Simulation summary

r2SCAN with HSE06 band edges gives the point defect S<sub>N</sub> in BaSiN<sub>2</sub> (space group Cmce) (Wyckoff position 8f (0, 0.1, 0.42), at the chemical potential limit most favorable to the defect) (remark: further charges may be stable) a formation energy with Fermi level at valence band top (charge -1) of 7.86 eV.
HSE06 predicts that the point defect Cr<sub>Zr</sub> in ferroelectric orthorhombic zirconia has a zero phonon line (electron capture at charge 0) of 3.82 eV, a relaxation energy (electron capture at charge 0) of 1.38 eV, a mean phonon energy (electron capture at charge 0) of 76 meV, a lower bound on the Huang Rhys factor (electron capture at charge 0) of 18.3, a classical barrier to nonradiative capture (electron capture at charge 0) of 1.07 eV and an emission peak if radiative (electron capture at charge 0) of 2.43 eV.